Calculated properties

At the DFT-HSE06 level, BaAg<sub>2</sub>SiTeS<sub>3</sub> (P1) shows a calculated E<sub>g</sub>^dir of 1.77 eV, a calculated energy gap including spin-orbit interaction of 1.76 eV and a calculated smallest direct gap including spin–orbit coupling (SOC) of 1.76 eV. At the DFT-HSE06 level, ScInSnF<sub>6</sub> (P3m1) shows a calculated E<sub>g</sub>^dir of 4.24 eV, a calculated energy gap including spin-orbit interaction of 3.96 eV and a calculated smallest direct gap including spin–orbit coupling (SOC) of 4.15 eV. At the DFT-HSE06 level, Ca4MnN4 (Pnma) shows a calculated E<sub>g</sub>^dir of 2.01 eV. At the DFT-HSE06 level, WMo<sub>3</sub>Te<sub>6</sub>Se<sub>2</sub> (P-6m2) shows a calculated E<sub>g</sub>^dir of 0.77 eV, a calculated energy gap including spin-orbit interaction of 0.62 eV and a calculated smallest direct gap including spin–orbit coupling (SOC) of 0.62 eV.